Computed values

At the r2SCAN+rVV10 level, NaLiTeSe3 [P2_1/m] shows an electrons per atom (filled shells, Te 5s) of 2.0, a band centre from the valence band top (filled shells, Te 5s) of -11.17 eV, an electrons per atom (filled shells, Te 5p) of 3.2, an electrons per atom (filled shells, Se 4p) of 4.8 and a band centre from the valence band top (filled shells, Se 4p) of -1.87 eV.
According to r2SCAN, YZrCu2Ga2 [P-6m2] has an elastic constant (C11) of 215 GPa, an elastic constant (C12) of 63.1 GPa, an elastic constant (C13) of 63.7 GPa, an elastic constant (C33) of 143 GPa and an elastic constant (C44) of 63.9 GPa.
At the the Bethe-Salpeter equation for an X-ray absorption spectrum (on r2SCAN's bands) level, HgAl2S4 [I-4] shows a cross-section at the first peak of the S K edge by the Bethe-Salpeter equation of 0.14 Mb.
According to r2SCAN+rVV10, SrCe3S6 [P2_1/m] has a volume of 25.8 Å³ per atom.
At the r2SCAN+rVV10 level, Li2ZnSnTe4 [Pc] shows a mean Bader basin volume (Li) of 4.0 Å³, a mean Bader basin volume (Zn) of 17.0 Å³, a mean Bader basin volume (Sn) of 25.7 Å³ and a mean Bader basin volume (Te) of 49.4 Å³.
According to r2SCAN shifted to the HSE06 gap, GdTiO3Cl [C2/m] has an onset of direct absorption at 1 per μm of 4.96 eV, a calculated onset above band gap of 0.02 eV, an onset of direct absorption at 10 per μm of 5.34 eV, a direct absorption at 589 nm of 0.00 per μm and an efficiency of an ideal solar cell 0.5 μm thick by direct absorption of 0.0 %.
At the r2SCAN level, Ta2V3C4 [C2/m] shows a resistivity times mean free path along worst axis of 17.0 ×10⁻¹⁶ Ω m².
According to r2SCAN, a neutral Zn vacancy in MgZn3Se4 [P-43m] (Zn-rich) has a unrelaxed formation energy of 4.13 eV.
At the r2SCAN+rVV10 level, a R-3m RbLaO2 (10-14)/F-43m GaP (110) junction shows a work of separation of 0.661 J/m², a shortest distance across of 1.85 Å and an interface dipole of -2.12 eV.
At the r2SCAN level, V14FeRu [P4/mmm] shows a states at the Fermi level per eV per atom of its element (V 3d) of 1.14, a states at the Fermi level per eV per atom of its element (Fe 3d) of 0.58 and a states at the Fermi level per eV per atom of its element (Ru 4d) of 0.39.
According to r2SCAN+rVV10, IrNb9S20 [P-1] (remark: metallic, and in good metals electrons carry most of the heat) has a bulk over shear modulus of 1.43, a longitudinal sound speed of 4.16 km/s, a transverse sound speed of 2.50 km/s, a mean sound speed of 2.77 km/s, a Debye temperature of 305 K and a minimum lattice thermal conductivity of 0.70 W/(m K).
At the strained cells' levels (r2SCAN, without spin-orbit coupling) level, SrGa2As2 [P2/m] (temperature: 300, bands: hse06, carriers: electrons, doping: 18) shows an electrons' deformation potential of 3.7 eV.
At the r2SCAN+rVV10 level, PSe [C2/m] shows an electron density of states mass of 0.68 m_e, an effective density of conduction states at 300 K of 1.4e+19 per cm³, a distance to the next conduction band of 0.45 eV, a hole mass of 0.81 m_e, a hole density of states mass of 1.4 m_e and an effective density of valence states at 300 K of 4.2e+19 per cm³.
According to r2SCAN, Cs2LaPuO6 [Fm-3m] has an energy above hull of 0.0 meV/atom, a cohesive energy of 5.22 eV/atom, a density of 6.93 g/cm³ and a formation energy with spin-orbit coupling of -2.726 eV/atom.
In experiments on Fe3Ge (P63/mmc), the saturation moment per atom is 1.65 μB (Ni3Sn type (D019), extrapolated to 0 K). According to r2SCAN, hexagonal Fe3Ge has a magnetisation of 1.81 T and a spin polarisation at Fermi level of -25 %.
According to r2SCAN+U, CaCrSi2O6 [C2/c] has a largest atomic moment of 3.15 μB, a magnetisation of 0.00 T and a lead of parallel spins over the best other order of -22 meV per magnetic atom.
At the r2SCAN level, Fe2Ga3 [P-3m1] shows a resistivity times mean free path along worst axis of 23.7 ×10⁻¹⁶ Ω m².
At the r2SCAN+rVV10 level, NaTl2AgI4 [P2/m] shows a distance to the next valence band of 0.32 eV.
According to r2SCAN, La2Pd3Zn [Fmmm] has a formation energy of -0.77 eV per atom.
According to r2SCAN shifted to the HSE06 gap, Rb2TlInO4 [P2/m] has a calculated onset above band gap of 0.56 eV, an onset of direct absorption at 10 per μm of 3.74 eV, a direct absorption at 589 nm of 0.00 per μm and an efficiency of an ideal solar cell 0.5 μm thick by direct absorption of 4.1 %.
According to PET-OMat-S (machine-learned potential), Ti4CoCu8Al3 [P4/mmm] (+1.6% biaxial strain in the (001) plane) has an energy relative to the unstrained cell of 0.998 meV/atom and a mean in-plane stress, positive in tension of 0.724 GPa.
According to r2SCAN, Tm2Au2Sn [P4_2/mnm] has a reflectance (450 nm) of 58 %, a reflectance (550 nm) of 63 %, a reflectance (633 nm) of 59 % and a reflectance (650 nm) of 59 %.
At the r2SCAN+rVV10 level, glassy Zr0.93Lu0.07O1.965 (remark: a learned potential made the glass) shows a density of 5.843 g/cm³, a Young's modulus of 132.648 GPa, a mean coordination of the cations of 6.589, a mean bond length of 2.145 Å and a formation energy of -3.665 eV/atom.
According to HSE06 with spin–orbit coupling, ZrPdSi [Pnma] has a undoped Seebeck coefficient (c, 300 K) of -24 μV/K, a undoped Seebeck coefficient (c, 600 K) of -23 μV/K and a undoped Seebeck coefficient (c, 900 K) of -30 μV/K.
At the HSE06 with spin–orbit coupling level, positive charge carriers (holes) in Ba2CaBi2 [Cmc2_1] shows a highest power factor over relaxation time (300 K) of 4.1 ×10¹⁰ W/(m K² s), a highest power factor over relaxation time (600 K) of 9.9 ×10¹⁰ W/(m K² s) and a highest power factor over relaxation time (900 K) of 14 ×10¹⁰ W/(m K² s).
According to CAM-B3LYP, Na4C4P3N [Fmm2] (C2 atomic arrangement) (remark: doubtful: it includes the strain energy of another functional's geometry) has an energy relative to the Fmm2 order of -8.047 meV/atom.
At the r2SCAN level, Ti4FeRh5 [P4/mmm] shows a states at the Fermi level of 0.86 per eV per atom.
At the r2SCAN with spin–orbit coupling level, holes in BiAsSe3 [P21/m] (remark: The undoped crystal's own electrons and holes change the coefficient by 10 μV/K or more up to 10¹⁸ per cm³ at 300 K, up to 10¹⁹ at 600 K and up to 10²⁰ at 900 K, and the second set's often at heavier doping and lower temperature too. Those values hang on the gap, and on giving electrons and holes the same relaxation time. r2SCAN usually makes a gap too narrow. HSE06 gives these bands a gap of 0.30 eV) shows a highest power factor over relaxation time (with a coefficient of at least 100 microvolt per K, 300 K) of 4.8 ×10¹⁰ W/(m K² s).
According to r2SCAN+rVV10, CrSnSe3 [R-3] has a hole mass (in the ab plane) of 1.5 m_e and a hole mass (along c) of 0.79 m_e.
At the r2SCAN+U level, CoCrSbO6 [P42nm] shows a magnetic moment of 0.00 μB per atom.
According to r2SCAN, LaMgAl [Imma] has a width of hyperbolic range of 0.00 eV and a mean interband ε2 from 800 to 2500 nm of 44.
According to r2SCAN+rVV10 and HSE06, K2CoS2 [Ibam] has a static dielectric constant of 6.9.